CsRbCa$_{2}$As$_{2}$ [P4mm] by HSE => calculated least direct gap 2.34 eV, calculated band gap with spin-orbit coupling 2.04 eV
Mg$_{8}$Rh$_{4}$B [Fd$\bar{3}$m] by r²SCAN => resistivity at 300 K 31 μΩ cm
4H-carborundum [P6$_{3}$mc], complex of a substitutional vanadium impurity at the Si site and antisite C on the Si sublattice by r²SCAN => transition level above valence band (+1/0) 0.83 eV, transition level above valence band (0/-1) 1.83 eV
Mg$_{2}$TaN$_{3}$ [C2/c] by r²SCAN => electron mass (at 29° from c) 0.36 m_e, electron mass (at 29° from the normal to the bc plane) 0.99 m_e, electron mass (along b) 1.1 m_e
C$_{15}$H$_{15}$NO [P2$_{1}$] by r2SCAN+rVV10 => calculated band gap 4.5 eV
Li$_{2}$HfWO$_{6}$ [R$\bar{3}$] by PET-OMAD-S (machine-learned potential) => lowest optical phonon at the zone centre (negative if imaginary) 112.4 cm⁻¹
Ag2ZnAl2 [C2/c] by r²SCAN => reflectance (450 nm) 76 %, reflectance (550 nm) 73 %, reflectance (633 nm) 71 %, reflectance (650 nm) 71 %
Er$_{3}$CuSnS$_{7}$ [P6$_{3}$], substitutional Sb impurity at the Sn site (SbSn) by HSE (remark: 4f levels left out) => transition level above valence band (+1/0) 1.32 eV, transition level below conduction band (+1/0) 1.17 eV, transition level above valence band (0/-1) 1.36 eV, transition level below conduction band (0/-1) 1.12 eV
CrFe$_{14}$Ir [Cmmm] by r²SCAN => states at the Fermi level per eV per atom of its element (Cr 3d) 0.56, states at the Fermi level per eV per atom of its element (Fe 3d) 0.40, states at the Fermi level per eV per atom of its element (Ir 5d) 0.28
YPt$_{6}$B$_{2}$ [P6/mmm] by r²SCAN (remark: metallic, and in good metals electrons carry most of the heat) => electronic thermal conductivity by Wiedemann Franz at 300 K 89 W/(m K), bulk over shear modulus 3.69, longitudinal sound speed 4.28 km/s, transverse sound speed 1.91 km/s, mean sound speed 2.16 km/s, Debye temperature 253 K, minimum lattice thermal conductivity 0.70 W/(m K)
film of ZnSnP$_{2}$ (100) on cubic PbTiO$_{3}$ (100) by r2SCAN+rVV10 => work of separation 0.44 J/m², shortest distance across 2.68 Å, interface dipole -0.82 eV
La3Mg4Pt4 [Immm] by r²SCAN => bulk modulus 76 GPa
GaAl$_{2}$PAs$_{2}$ [I$\bar{4}$m2], [001] axis strained uniaxially by -2% by vdW-DF3-opt1 => volume 22 Å³ per atom
film of GeS$_{2}$ (001) on NaBr (110) by r2SCAN+rVV10 => work of separation 0.18 J/m², shortest distance across 2.94 Å, interface dipole 0.02 eV
La$_{2}$NiPdZn$_{4}$ [Amm2] by r²SCAN => absorption of a small sphere in water (400 to 700 nm) 15 μm²/μm³, absorption of a small sphere in water (700 to 1350 nm) 6.0 μm²/μm³
La2Ag5Zn5 [Pmmm] by r²SCAN => nearest neighbours (Zn–Zn) 2.69 Å, nearest neighbours (Ag–Zn) 2.73 Å, nearest neighbours (La–Ag) 3.11 Å